Simulation summary

optPBE-vdW predicts that MgGeO3 ilmenite has a unit cell volume (hexagonal axes) of 302.2 Å³ and a number of formula units Z of 6. DFT-r2SCAN predicts that Ga2BaO4 (P6_322, hexagonal) has a unit cell volume of 223.6 Å³, a number of atoms in the cell of 14 and a volume per atom of 15.97 Å³.